DFT-r2SCAN run on Ca4MgIn3 (space group R-3m) finished: plasma energy ħω_p = 4.29 eV, Fermi-surface rms average of vF = 6.53 ×10⁵ m/s, ρ·λ = 18.7 ×10⁻¹⁶ Ω m², minimum plasma frequency = 4.29 eV, maximum plasma energy ħω_p = 4.30 eV, resistivity × MFP along the best axis = 18.4 ×10⁻¹⁶ Ω m²
DFT-r2SCAN run on Sr3Ir4In4 (space group I-43m) finished: plasma energy ħω_p = 2.37 eV, Fermi-surface rms average of vF = 2.83 ×10⁵ m/s, ρ·λ = 27.2 ×10⁻¹⁶ Ω m²
DFT-r2SCAN run on Sc3Ag2Al (space group P4/mmm) finished: plasma energy ħω_p = 3.66 eV, Fermi-surface rms average of vF = 4.42 ×10⁵ m/s, ρ·λ = 16.8 ×10⁻¹⁶ Ω m², minimum plasma frequency = 2.83 eV, maximum plasma energy ħω_p = 4.01 eV, resistivity × MFP along the best axis = 14.3 ×10⁻¹⁶ Ω m²
DFT-r2SCAN run on Sr2Rh3AuSn4 (space group P-4m2) finished: plasma energy ħω_p = 4.18 eV, Fermi-surface rms average of vF = 5.16 ×10⁵ m/s, ρ·λ = 15.1 ×10⁻¹⁶ Ω m², minimum plasma frequency = 2.70 eV, maximum plasma energy ħω_p = 4.75 eV, resistivity × MFP along the best axis = 11.7 ×10⁻¹⁶ Ω m²
r²SCAN+rVV10 run on Ba4AuI2Br (space group P2/m) finished: plasma energy ħω_p = 1.85 eV, Fermi-surface rms average of vF = 3.17 ×10⁵ m/s, ρ·λ = 48.5 ×10⁻¹⁶ Ω m², minimum plasma frequency = 1.54 eV, maximum plasma energy ħω_p = 2.17 eV, resistivity × MFP along the best axis = 37.6 ×10⁻¹⁶ Ω m²
DFT-r2SCAN run on ScRh3Sn2 (space group P-3m1) finished: plasma energy ħω_p = 4.45 eV, Fermi-surface rms average of vF = 4.50 ×10⁵ m/s, ρ·λ = 11.9 ×10⁻¹⁶ Ω m², minimum plasma frequency = 3.69 eV, maximum plasma energy ħω_p = 4.78 eV, resistivity × MFP along the best axis = 10.4 ×10⁻¹⁶ Ω m²
DFT-r2SCAN run on Sc3PdAu2 (space group P4/mmm) finished: plasma energy ħω_p = 5.33 eV, Fermi-surface rms average of vF = 5.85 ×10⁵ m/s, ρ·λ = 10.6 ×10⁻¹⁶ Ω m², minimum plasma frequency = 4.39 eV, maximum plasma energy ħω_p = 5.74 eV, resistivity × MFP along the best axis = 9.32 ×10⁻¹⁶ Ω m²
DFT-r2SCAN run on Zr2Nb2Pt (space group I4/mmm) finished: plasma energy ħω_p = 4.84 eV, Fermi-surface rms average of vF = 4.40 ×10⁵ m/s, ρ·λ = 9.70 ×10⁻¹⁶ Ω m², minimum plasma frequency = 4.03 eV, maximum plasma energy ħω_p = 5.19 eV, resistivity × MFP along the best axis = 8.57 ×10⁻¹⁶ Ω m²
DFT-r2SCAN run on CuInGa (space group Pmmm) finished: plasma energy ħω_p = 6.61 eV, Fermi-surface rms average of vF = 10.5 ×10⁵ m/s, ρ·λ = 12.3 ×10⁻¹⁶ Ω m², minimum plasma frequency = 6.32 eV, maximum plasma energy ħω_p = 7.10 eV, resistivity × MFP along the best axis = 11.3 ×10⁻¹⁶ Ω m²
DFT-r2SCAN run on Cu4AuAl (space group C2/m) finished: plasma energy ħω_p = 8.09 eV, Fermi-surface rms average of vF = 10.6 ×10⁵ m/s, ρ·λ = 8.24 ×10⁻¹⁶ Ω m², minimum plasma frequency = 7.86 eV, maximum plasma energy ħω_p = 8.44 eV, resistivity × MFP along the best axis = 7.77 ×10⁻¹⁶ Ω m²
DFT-r2SCAN run on Sc3GeN (space group Pm-3m) finished: plasma energy ħω_p = 4.06 eV, Fermi-surface rms average of vF = 4.30 ×10⁵ m/s, ρ·λ = 12.9 ×10⁻¹⁶ Ω m²
DFT-r2SCAN run on Sr2Ni4SbAs3 (space group P-4m2) finished: plasma energy ħω_p = 3.59 eV, Fermi-surface rms average of vF = 3.76 ×10⁵ m/s, ρ·λ = 15.8 ×10⁻¹⁶ Ω m², minimum plasma frequency = 2.29 eV, maximum plasma energy ħω_p = 4.09 eV, resistivity × MFP along the best axis = 12.5 ×10⁻¹⁶ Ω m²
DFT-r2SCAN run on Sc4RhIn12 (space group Im-3m) finished: plasma energy ħω_p = 3.38 eV, Fermi-surface rms average of vF = 5.76 ×10⁵ m/s, ρ·λ = 26.0 ×10⁻¹⁶ Ω m²
DFT-r2SCAN run on Rh4Ga3Si (space group I4/mmm) finished: plasma energy ħω_p = 5.84 eV, Fermi-surface rms average of vF = 7.75 ×10⁵ m/s, ρ·λ = 12.0 ×10⁻¹⁶ Ω m², minimum plasma frequency = 5.04 eV, maximum plasma energy ħω_p = 7.18 eV, resistivity × MFP along the best axis = 7.91 ×10⁻¹⁶ Ω m²
DFT-r2SCAN run on RhPd2Pt2 (space group R-3m) finished: plasma energy ħω_p = 6.30 eV, Fermi-surface rms average of vF = 3.90 ×10⁵ m/s, ρ·λ = 6.08 ×10⁻¹⁶ Ω m², minimum plasma frequency = 4.46 eV, maximum plasma energy ħω_p = 7.05 eV, resistivity × MFP along the best axis = 4.85 ×10⁻¹⁶ Ω m²
DFT-r2SCAN run on Ag2Ga6Al (space group R3) finished: plasma energy ħω_p = 7.01 eV, Fermi-surface rms average of vF = 9.88 ×10⁵ m/s, ρ·λ = 10.7 ×10⁻¹⁶ Ω m², minimum plasma frequency = 6.97 eV, maximum plasma energy ħω_p = 7.04 eV, resistivity × MFP along the best axis = 10.6 ×10⁻¹⁶ Ω m²
DFT-r2SCAN run on Hf6C4As (space group Cmcm) finished: plasma energy ħω_p = 2.66 eV, Fermi-surface rms average of vF = 5.09 ×10⁵ m/s, ρ·λ = 36.5 ×10⁻¹⁶ Ω m², minimum plasma frequency = 1.52 eV, maximum plasma energy ħω_p = 3.13 eV, resistivity × MFP along the best axis = 26.1 ×10⁻¹⁶ Ω m²
DFT-r2SCAN run on Zr4Nb2Al3C3 (space group C2/c) finished: plasma energy ħω_p = 2.60 eV, Fermi-surface rms average of vF = 3.56 ×10⁵ m/s, ρ·λ = 28.1 ×10⁻¹⁶ Ω m², minimum plasma frequency = 2.30 eV, maximum plasma energy ħω_p = 2.76 eV, resistivity × MFP along the best axis = 26.7 ×10⁻¹⁶ Ω m²
DFT-r2SCAN run on Pd8Cu2Ge (space group C2/m) finished: plasma energy ħω_p = 3.51 eV, Fermi-surface rms average of vF = 3.06 ×10⁵ m/s, ρ·λ = 15.8 ×10⁻¹⁶ Ω m², minimum plasma frequency = 2.99 eV, maximum plasma energy ħω_p = 4.14 eV, resistivity × MFP along the best axis = 12.8 ×10⁻¹⁶ Ω m²
DFT-r2SCAN run on BaAg2Al4 (space group Cmmm) finished: plasma energy ħω_p = 6.08 eV, Fermi-surface rms average of vF = 9.11 ×10⁵ m/s, ρ·λ = 12.9 ×10⁻¹⁶ Ω m², minimum plasma frequency = 3.73 eV, maximum plasma energy ħω_p = 6.99 eV, resistivity × MFP along the best axis = 10.0 ×10⁻¹⁶ Ω m²
DFT-r2SCAN run on Ag6InBi (space group Pmm2) finished: plasma energy ħω_p = 5.64 eV, Fermi-surface rms average of vF = 9.19 ×10⁵ m/s, ρ·λ = 15.2 ×10⁻¹⁶ Ω m², minimum plasma frequency = 5.10 eV, maximum plasma energy ħω_p = 6.37 eV, resistivity × MFP along the best axis = 13.0 ×10⁻¹⁶ Ω m²
DFT-r2SCAN run on Ta2Fe5AlB2 (space group P4/mbm) finished: plasma energy ħω_p = 1.79 eV, Fermi-surface rms average of vF = 1.98 ×10⁵ m/s, ρ·λ = 33.2 ×10⁻¹⁶ Ω m², minimum plasma frequency = 1.32 eV, maximum plasma energy ħω_p = 2.46 eV, resistivity × MFP along the best axis = 18.0 ×10⁻¹⁶ Ω m²
DFT-r2SCAN run on Ni7SbAs2 (space group I4/mmm) finished: plasma energy ħω_p = 4.29 eV, Fermi-surface rms average of vF = 3.78 ×10⁵ m/s, ρ·λ = 10.7 ×10⁻¹⁶ Ω m², minimum plasma frequency = 2.67 eV, maximum plasma energy ħω_p = 4.90 eV, resistivity × MFP along the best axis = 8.09 ×10⁻¹⁶ Ω m²
DFT-r2SCAN run on Ir3Se8 (space group R-3) finished: plasma energy ħω_p = 2.17 eV, Fermi-surface rms average of vF = 2.99 ×10⁵ m/s, ρ·λ = 35.5 ×10⁻¹⁶ Ω m², minimum plasma frequency = 1.12 eV, maximum plasma energy ħω_p = 2.54 eV, resistivity × MFP along the best axis = 27.0 ×10⁻¹⁶ Ω m²
DFT-r2SCAN run on Pd2Pt4Bi (space group C2/m) finished: plasma energy ħω_p = 3.73 eV, Fermi-surface rms average of vF = 3.24 ×10⁵ m/s, ρ·λ = 12.9 ×10⁻¹⁶ Ω m², minimum plasma frequency = 3.24 eV, maximum plasma energy ħω_p = 4.14 eV, resistivity × MFP along the best axis = 10.2 ×10⁻¹⁶ Ω m²
DFT-r2SCAN run on Ag2AlSnS4 (space group I-4) finished: plasma energy ħω_p = 0.76 eV, Fermi-surface rms average of vF = 1.94 ×10⁵ m/s, ρ·λ = 202 ×10⁻¹⁶ Ω m², minimum plasma frequency = 0.70 eV, maximum plasma energy ħω_p = 0.78 eV, resistivity × MFP along the best axis = 190 ×10⁻¹⁶ Ω m²
DFT-r2SCAN run on La6FeIn2 (space group I4/mmm) finished: plasma energy ħω_p = 2.52 eV, Fermi-surface rms average of vF = 3.15 ×10⁵ m/s, ρ·λ = 26.0 ×10⁻¹⁶ Ω m², minimum plasma frequency = 2.02 eV, maximum plasma energy ħω_p = 2.74 eV, resistivity × MFP along the best axis = 22.9 ×10⁻¹⁶ Ω m²
DFT-r2SCAN run on Hf2Co2Pd (space group P4/mbm) finished: plasma energy ħω_p = 2.62 eV, Fermi-surface rms average of vF = 2.70 ×10⁵ m/s, ρ·λ = 20.8 ×10⁻¹⁶ Ω m², minimum plasma frequency = 2.44 eV, maximum plasma energy ħω_p = 2.71 eV, resistivity × MFP along the best axis = 19.8 ×10⁻¹⁶ Ω m²
DFT-r2SCAN run on YPd4In6 (space group I-42m) finished: plasma energy ħω_p = 3.30 eV, Fermi-surface rms average of vF = 5.23 ×10⁵ m/s, ρ·λ = 25.7 ×10⁻¹⁶ Ω m², minimum plasma frequency = 3.02 eV, maximum plasma energy ħω_p = 3.44 eV, resistivity × MFP along the best axis = 24.0 ×10⁻¹⁶ Ω m²
DFT-r2SCAN run on Pa4AmO10 (space group R-3m) finished: plasma energy ħω_p = 1.38 eV, Fermi-surface rms average of vF = 1.46 ×10⁵ m/s, ρ·λ = 43.2 ×10⁻¹⁶ Ω m², minimum plasma frequency = 0.36 eV, maximum plasma energy ħω_p = 1.68 eV, resistivity × MFP along the best axis = 30.0 ×10⁻¹⁶ Ω m²
DFT-r2SCAN run on SrGaTeO5 (space group C2/c) finished: plasma energy ħω_p = 1.40 eV, Fermi-surface rms average of vF = 3.64 ×10⁵ m/s, ρ·λ = 99.1 ×10⁻¹⁶ Ω m², minimum plasma frequency = 0.68 eV, maximum plasma energy ħω_p = 2.16 eV, resistivity × MFP along the best axis = 46.3 ×10⁻¹⁶ Ω m²
DFT-r2SCAN run on Sc2RhGa5 (space group I4/mmm) finished: plasma energy ħω_p = 5.23 eV, Fermi-surface rms average of vF = 6.20 ×10⁵ m/s, ρ·λ = 11.9 ×10⁻¹⁶ Ω m², minimum plasma frequency = 4.68 eV, maximum plasma energy ħω_p = 5.49 eV, resistivity × MFP along the best axis = 11.0 ×10⁻¹⁶ Ω m²